LaIr4Se8 (R-3m)
functional: r2SCAN
plasma energy: 1.58 eV
root-mean-square Fermi velocity: 2.02 ×10⁵ m/s
electrical resistivity times electron MFP: 43.0 ×10⁻¹⁶ Ω m²
minimum plasma frequency: 1.28 eV
largest principal plasma frequency: 1.71 eV
ρ0λ along the best axis: 38.8 ×10⁻¹⁶ Ω m²

Mg4ZrTiFe2Rh8 (I4/mmm)
functional: PBEsol+DMFT
computed band gap: 0.00 eV

SrCa2Si (P4/mmm, No. 123)
functional: HSE12s
compression modulus: 23 GPa

Mg2Zr2NiPtZn2 (P-4m2, No. 115)
functional: r2SCAN
CIE 1976 lightness: 75
CIE a*: -1
CIELAB b* (+ yellow, − blue): 0.00
CIELAB chroma: 2

Y3Ru4Ge13(210) surface (Pm-3n, No. 223), terminated by Ge (out of 3 Ge), with Ge beneath and, on the other side, terminated by 2 Ge (out of 3 Ge), with Ge beneath
functional: r2SCAN
averaged surface energy E_surf: 1.14 J/m²
directionally averaged mean tensile surface stress f: 0.7 N/m

Ba2MgBi2 (Cmc21, No. 36)
functional: r2SCAN and r2SCAN+rVV10
maximum polar LO phonon wavenumber: 229 cm-1

Sr2InAlSe5 (Cmc21, No. 36)
functional: r2SCAN+rVV10
electron effective mass m*: 0.32 mₑ

Na2MgSe2 (Ibam, No. 72)
functional: r2SCAN+rVV10
formation energy: -1.33 eV per atom

Ta3Mo (P4/nmm, No. 129)
functional: r2SCAN
CIE 1976 lightness: 77
CIE a*: 0.00
CIELAB b* (+ yellow, − blue): 1
CIELAB chroma: 1

La2VN3 (Immm, No. 71)
functional: HSE06
computed direct band gap: 0.48 eV

Hf5Si3 (P63/mcm, No. 193)
functional: r2SCAN
(s11 + s12) at T = 0 K: 2.69 1/TPa
0 K compliance matrix element S13: -0.57 1/TPa
0 K compliance matrix element S33: 3.81 1/TPa

YCuZnAs2 (P3m1, No. 156)
functional: r2SCAN+SOC
remark: The undoped crystal's own electrons and holes change the coefficient by 10 μV/K or more up to 10¹⁸ per cm³ at 300 K, up to 10¹⁹ at 600 K and up to 10²⁰ at 900 K, and the second set's often at heavier doping and lower temperature too. Those values hang on the gap, and on giving electrons and holes the same relaxation time. r2SCAN usually makes a gap too narrow. HSE06 gives these bands a gap of 0.37 eV
intrinsic thermopower at 300 K: 33 μV/K
intrinsic thermopower at 600 K: 8 μV/K
intrinsic thermopower at 900 K: 5 μV/K

Y3NiIr2Al3 (P-62m, No. 189)
functional: r2SCAN
average QTAIM atomic volume of Y: 14.6 Å3
average QTAIM atomic volume of Ni: 26.1 Å3
average QTAIM atomic volume of Ir: 31.6 Å3
average QTAIM atomic volume of Al: 11.4 Å3

SnPb3SeTe3 (R3m, No. 160)
functional: HSE06
computed band gap: 0.78 eV

SrCaCl2 (R-3m)
functional: r2SCAN
lowest zone-center optical phonon frequency (negative if imaginary): 67.81 cm-1

CdBeS2 (I-42d, No. 122), at a temperature of 600 K
functional: r2SCAN
median mean free path Λ of thermal energy carriers: 83 nm
median group velocity of heat-carrying phonons: 2.6 km s⁻¹
τ_median of heat-conducting phonons: 26 ps

V2S3(301) surface (P-1, No. 2), V2S3-terminated, with V2S3 beneath
functional: r2SCAN
vacuum work function: 5.46 eV

Ca2Ga2Al (C2/m, No. 12)
functional: r2SCAN
remark: metallic, and in good metals electrons carry most of the heat
bulk modulus divided by modulus of rigidity: 1.47
P-wave velocity VP: 5.23 km s⁻¹
speed of sound (transverse waves): 3.12 km s⁻¹
vm: 3.46 km s⁻¹
θD: 360 K
κph,min: 0.78 W/(m·K)

Ca4PtO6 (R-3c, No. 167)
functional: r2SCAN
frequency of the most intense Raman mode: 628 cm-1
percentage contribution of the strongest mode to the total integrated Raman intensity: 33
absolute Raman efficiency of the dominant peak: 360 ×10⁻⁹ per cm per sr
total Raman scattering efficiency S: 1100 ×10⁻⁹ per cm per sr
average electronic dielectric constant: 4.33

K2CdSnI6 (R3, No. 146), -1% equibiaxial strain in (0001)
functional: HSE06
computed Eg^dir: 2.360 eV
hole effective mass (harmonic mean over directions): 0.712 mₑ
ΔE vs. the undeformed cell: 0.737 meV atom⁻¹
average in-plane normal stress (+ tensile, − compressive): -0.266 GPa

glassy Se-Si (43 at.% Si, balance Se)
functional: r2SCAN+rVV10
remark: a learned potential made the glass; its conductivities tend to be high
amorphous limit of thermal conductivity (Cahill–Pohl) at 300 K: 0.35 W/(m·K)
Cahill-Pohl minimum thermal conductivity at high temperature: 0.36 W/(m·K)
longitudinal elastic wave speed: 2.85 km s⁻¹
shear wave velocity: 1.64 km s⁻¹

CdZn4O5 (I-4m2, No. 119), nitrogen dopant on an oxygen site, Wyckoff 4f, x = 0, y = 0.5, z = 0.06, most favourable chemical potentials for this defect
functional: r2SCAN with HSE06 band edges
energy of formation for net charge +1 with the electron chemical potential at the VBM: 3.01 eV
energy of formation for net charge 0 with the electron chemical potential at the VBM: 2.93 eV
energy of formation for net charge -1 with the electron chemical potential at the VBM: 4.57 eV

Rh4NiMn5 (P3m1)
functional: HSE06
computed band gap: 0.00 eV

Mg3Sb2 (P-3m1), (01-11) surface, ending in Sb over Mg, from the bulk band edges
functional: HSE06
VBM depth below vacuum: 5.18 eV
experiment: Mg3Sb2 (P-3m1): surface ionisation energy 3.8 eV (photoemission threshold)

Zn2Ge2AsP3(11-1) surface (C2, No. 5), ZnGeAsP-terminated, with ZnGeP2 beneath, from the bulk band edges
functional: HSE06
surface electron affinity: 3.80 eV

La2Pt8Sb (Amm2, No. 38)
functional: r2SCAN
remark: metallic, and in good metals electrons carry most of the heat
bulk modulus divided by modulus of rigidity: 3.75
P-wave velocity VP: 3.78 km s⁻¹
speed of sound (transverse waves): 1.67 km s⁻¹
vm: 1.89 km s⁻¹
θD: 208 K
κph,min: 0.54 W/(m·K)

V6CoGe (Pm-3, No. 200)
functional: r2SCAN
average spin moment per Co atom including induced moments: 0.78 μ_B

Ba4Cu3O6Se (Im-3m, No. 229)
functional: r2SCAN
PDOS(EF) of barium 5d orbitals per eV per atom of Ba: 0.013
PDOS(EF) of copper 3d orbitals per eV per atom of Cu: 0.36
PDOS(EF) of oxygen 2p orbitals per eV per atom of O: 0.14
PDOS(EF) of selenium 4p orbitals per eV per atom of Se: 0.022

Zr3NbGa2C2 (P-3m1)
functional: PET-OMat-S (machine-learned potential)
formation energy: -0.72 eV per atom

Hf2TiRu4Al (Pmmm, No. 47)
functional: MACE-MPA-0 (machine-learned potential)
transverse sound velocity vt of the polycrystalline aggregate: 3.138 km s⁻¹
Debye temperature derived from elastic moduli: 416.8 K

Nb2CSSe (P3m1, No. 156), nitrogen dopant on a carbon site, 1 out of 7
functional: r2SCAN+D3(BJ)
electronic density of states near the Fermi level (within about 0.4 eV): 0.285 states/eV per atom

YBi3O6 (R-3, No. 148)
functional: r2SCAN
theoretical density: 7.79 g cm⁻³
formation energy with respect to competing phases: 88 meV atom⁻¹
E_coh: 4.66 eV per atom